DFT results

- Al1 O9 V3 in C2/c, Mg$_\text{Al}$, in the growth regime where the defect forms most readily: r2SCAN with HSE06 band edges defect formation energy at the valence band maximum (q = +1) 1.51 eV, defect formation energy at the valence band maximum (q = 0) 2.15 eV, defect formation energy at the valence band maximum (q = -1) 3.00 eV
- Cl3 Cs1 V1 in P6$_{3}$/mmc: r2SCAN+U+rVV10 maximum sphere-projected spin moment 2.44 μB, altermagnetic stabilisation energy, min E$_{other}$ − min E$_{AM}$ -0.4 meV per magnetic atom; vs experiment: ordered moment = 1.9 μB (CsNiCl3 type, single crystal, for V, extrapolated to 0 K)
- Mn2CrGe in F-43m: r2SCAN d ln μ/d ln V of the magnetic moment μ 0.63, bulk modulus B 96.1 GPa
- Ba2ZnSeO6 in Fm-3m: PBEsol lowest zone-center optical phonon frequency (negative if imaginary) 132.1 1/cm
- Al2 La3 Zn9 in Immm: r2SCAN E$_{f}$ -0.37 eV per atom
- Ba4 Cu1 O12 Sb3 in Im$\bar{3}$m: r2SCAN one-dimensional r.m.s. amplitude of vibration of barium atoms at 0 K 0.036 angstrom, one-dimensional r.m.s. amplitude of vibration of copper atoms at 0 K 0.050 angstrom, one-dimensional r.m.s. amplitude of vibration of antimony atoms at 0 K 0.029 angstrom, one-dimensional r.m.s. amplitude of vibration of oxygen atoms at 0 K 0.061 angstrom
- Rb4OCl2 in I4/mmm: N12 calculated lowest direct band-gap energy E$_{dir}$ 0.847 eV
- Ti$_{3}$Se$_{4}$(10$\bar{1}$0) on TiN(100): r2SCAN+rVV10 shortest film–substrate distance 1.99 angstrom
- VNi2Pd6 in C2/m: r2SCAN elastic stiffness C46 -1.7 GPa
- CsMnBi in P4/nmm: r2SCAN+rVV10 d ln μ/d ln V of the magnetic moment μ 0.12, bulk modulus B 20.1 GPa
- Ba5 Ge1 N2 in Pbam: r2SCAN atomic volume 33.0 Å3/atom
- YNi$_{2}$(111) on BP(110): r2SCAN+rVV10 shortest film–substrate distance 1.99 angstrom, interface dipole barrier -1.71 eV